DFT results

Na(O2)2 (space group #127) | DFT-r2SCAN | shortest O–O distance 1.26 Å | first-neighbor distance r(Na–O) 2.45 Å
Ti2CuAg3 (space group #187) | EAM (force field) | polycrystalline shear wave velocity 1.896 km/s | θD from the mean sound velocity 248.1 K
Sc2HfRu3Si3 (space group #38) | mBEEF | V/N 15.2 Å³ per atom
Na2Ag2NiCl6 (space group #12) | r²SCAN+U+rVV10 | average atomic basin volume of sodium from Bader analysis 8.7 Å³ | average atomic basin volume of silver from Bader analysis 19.3 Å³ | average atomic basin volume of nickel from Bader analysis 10.5 Å³ | average atomic basin volume of chlorine from Bader analysis 27.8 Å³
AgSnGe2Se4 (space group #42) | DFT-r2SCAN | interband contribution to ε2 at 3 eV 20 | interband contribution to ε2 at 5 eV 7.0
C4H5IN2O (space group #2), at p = 8 GPa | rVV10 | calculated energy band gap 3.00 eV
BaMg2In3 (space group #63) | DFT-r2SCAN | unscreened intraband plasma energy 3.73 eV | unscreened plasma energy (minimum over polarisation directions) 3.00 eV | lowest plasmon energy 10.36 eV | −ε′/ε″ (633 nm) 0.38 | solar-weighted absorptance of an optically thick sample 34 % | daylight transmittance of a 10 nm film 18 %
BaMgAu2Al2 (space group #164) | DFT-r2SCAN | shear modulus of elasticity 33.3 GPa | Young's modulus E 85.3 GPa | Poisson's ratio 0.28 | density 7.27 g/cc | bulk modulus (K) 63.9 GPa | universal anisotropy index (5G_V/GR + KV/KR − 6) 0.53
MgIr2Cu (space group #12) | DFT-r2SCAN | EFG Vzz (Mg) -2.33 ×10²¹ V/m² | asymmetry parameter η of the Mg EFG tensor 0.32 | size of the Mg NMR quadrupolar coupling CQ 11.2 MHz | highest nuclear quadrupole resonance frequency of magnesium 3.29 MHz | EFG Vzz (Cu) -4.42 ×10²¹ V/m² | asymmetry parameter η of the Cu EFG tensor 0.46
cubic Y2O3 (space group Ia-3), Si on Y's site next to Zr on Y's site | DFT-HSE06 | metastable ε(+/2+) − Ev 4.73 eV | metastable Ec − ε(+/2+) 0.92 eV | metastable ε(0/+) − Ev 3.94 eV | metastable Ec − ε(0/+) 1.72 eV
MgPt2In2 (space group #59) | DFT-r2SCAN | n(Pt 5d) per atom summed over filled states 9.2 | occupied Pt 5d band centre relative to EF -3.39 eV | n(In 5s) per atom summed over filled states 1.2 | occupied In 5s band centre relative to EF -6.09 eV | n(In 5p) per atom summed over filled states 2.2 | occupied In 5p band centre relative to EF -3.56 eV
Mg2GeO4 (space group Pnma), F on O's site, site 8d at 0.16 0.52 0.27, in the growth that favours it most | r²SCAN with HSE06 band edges (remark: further charges may be stable) | formation energy (charge +1, Fermi level at VBM) -2.24 eV | formation energy (charge 0, Fermi level at VBM) 2.02 eV | formation energy (charge -1, Fermi level at VBM) 6.21 eV
Y12Co6Sb (space group #204) | DFT-r2SCAN | magnetic moment per atom 0.06 μB per atom
zinc-blende SiGe (space group #216), nearest-neighbor Sb_Si–H_i pair, ordered alloy structure | DFT-HSE06 (remark: Sb_Si–H_i can rearrange into a lower defect; shallow levels aren't counted) | most positive stable charge state 2 e
thallium manganese trifluoride (space group #221) | r²SCAN+U | energy offset ΔE to the next same-spin valence band 0.00 eV
Cd0.875Pb0.125S (space group P63mc), random alloy | DFT-HSE06 (remark: The cell didn't keep the structure that is given, since its atoms moved up to 1.0 Å from their sites, so its values are those of a distorted form) | calculated energy band gap 2.10 eV
Fr2CdZn3F12 (space group R-3m) | DFT-HSE06 | calculated Eg (one spin channel) 6.99 eV
Mg5Pd4Ag (space group #123) | DFT-r2SCAN | position of the reflectivity dip 480 nm | reflectance at the local minimum of the reflection spectrum 54 %
Sc2ZrAuN (space group #123) | DFT-r2SCAN | first-neighbor distance r(Sc–N) 2.18 Å | first-neighbor distance r(Zr–N) 2.23 Å | first-neighbor distance r(Zr–Au) 3.09 Å
Ca2Zn4GaSi3 (space group #115) | DFT-r2SCAN | n(Zn 3d) per atom summed over filled states 9.9 | occupied Zn 3d band centre relative to EF -7.99 eV | n(Ga 4s) per atom summed over filled states 1.5 | occupied Ga 4s band centre relative to EF -6.47 eV | n(Ga 4p) per atom summed over filled states 2.9 | occupied Ga 4p band centre relative to EF -3.60 eV
CaPt3Ga6 (space group #11) | DFT-r2SCAN | EFG Vzz (Ca) 1.00 ×10²¹ V/m² | asymmetry parameter η of the Ca EFG tensor 0.03 | size of the Ca NMR quadrupolar coupling CQ 0.983 MHz | highest nuclear quadrupole resonance frequency of calcium 0.211 MHz
V2GaC (space group #160) | DFT-r2SCAN | reflectance at 450 nm 47 % | reflectance at 550 nm 49 % | reflectance at 633 nm 48 % | reflectance at 650 nm 49 %
Sr2MgIn (space group #63) | DFT-r2SCAN (remark: metallic, and in good metals electrons carry most of the heat) | B/G ratio 1.56 | longitudinal elastic wave velocity (vl) 3.67 km/s | transverse speed of sound 2.16 km/s | average sound speed v_avg 2.39 km/s | θ_Debye 218 K | minimum lattice thermal conductivity κ_min 0.42 W m⁻¹ K⁻¹
P4SeS (space group #2) | vdW-DF3-opt1 (remark: doubtful: it includes the strain energy of another functional's geometry) | enthalpy of formation -0.02 eV/atom